Computed values

GaCa₃Ge₃ in #44
functional: r²SCAN
states at the Fermi level per eV per atom of its element (Ca 3d): 0.37
states at the Fermi level per eV per atom of its element (Ga 4s): 0.066
states at the Fermi level per eV per atom of its element (Ga 4p): 0.33
states at the Fermi level per eV per atom of its element (Ge 4s): 0.035
states at the Fermi level per eV per atom of its element (Ge 4p): 0.23

PtCuPSe₂ in #36
functional: r²SCAN
states at the Fermi level per eV per atom of its element (Cu 3d): 0.038
states at the Fermi level per eV per atom of its element (Pt 5d): 0.10
states at the Fermi level per eV per atom of its element (P 3p): 0.042
states at the Fermi level per eV per atom of its element (Se 4p): 0.070

In₂AuZr in #123
functional: r²SCAN
states at the Fermi level per eV per atom of its element (Zr 4d): 1.01
states at the Fermi level per eV per atom of its element (Au 5d): 0.11
states at the Fermi level per eV per atom of its element (In 5s): 0.017
states at the Fermi level per eV per atom of its element (In 5p): 0.16

Rh₅MgSc₄ in #123
functional: r²SCAN
states at the Fermi level per eV per atom of its element (Sc 3d): 0.24
states at the Fermi level per eV per atom of its element (Rh 4d): 0.15